Calculated properties

compound & space group & functional & result \\
\hline
Cs$_{2}$Hg$_{3}$Se$_{4}$ & Ibam & r2SCAN+rVV10 & unit cell volume 1155 Å³; number of atoms in the cell 36; volume per atom 32.07 Å³ \\
Ti$_{6}$CuGa & Pm$\bar{3}$ & r2SCAN meta-GGA & unit cell volume 125.8 Å³; number of atoms in the cell 8 \\
Tl$_{2}$InN$_{3}$O$_{6}$ & C2 & r2SCAN meta-GGA & unit cell volume 387.6 Å³; number of atoms in the cell 24 \\
Cu$_{2}$CdGeTeSe$_{3}$ & Cm & r2SCAN+rVV10 & unit cell volume 384.8 Å³; number of atoms in the cell 16 \\
Zn$_{2}$BN$_{2}$Cl & C2/c & optB88-vdW & unit cell volume (24 atoms) 339.9 Å³ \\
SbAsO$_{3}$ & R3m & HSE06 hybrid DFT & unit cell volume (hexagonal axes, Z = 3) 329.8 Å³ \\
NbPd$_{6}$Al & P4/mmm & r2SCAN meta-GGA & unit cell volume (8 atoms) 119.7 Å³ \\
Nb$_{2}$N$_{3}$ & Pnma & GGA-PBEsol & unit cell volume 196.0 Å³; number of formula units Z 4; volume per atom 9.800 Å³ \\